Computed values

Crystal; Symmetry; Case; Functional; Result
BaNd2MnS5; I4/mcm; -; r²SCAN; "electron mass (in the ab plane) 0.41 m_e; electron mass (along c) 1.2 m_e"
In2AlGa5P6Sb2; Cm; -; r²SCAN; volume 23.7 Å³ per atom
ordered SrSe₀.₅S₀.₅; #166; -; r²SCAN + spin-orbit coupling; "valence split off energy 0.28 eV; valence spin splitting 0.00 meV; valence spin splitting coefficient α 0.00 eV Å; conduction spin splitting 0.00 meV; conduction spin splitting coefficient α 0.00 eV Å"
KLi₂YI₆; #146; -; r²SCAN+rVV10; volume 36.8 Å³ per atom
ordered Zr₀.₇₅Ti₀.₂₅N; #166; -; r²SCAN; energy of formation -1.90 eV per atom
SrPdZn; P-6m2; -; vdW-DF; energy of formation -0.71 eV per atom
ordered Cs₁.₅Rb₀.₅MoO₄; #164; -; r²SCAN; volume 22.6 Å³ per atom
ordered Ge₀.₇₅Si₀.₂₅S₂; #9; (010) surface; r²SCAN+rVV10; surface energy 0.64 J/m²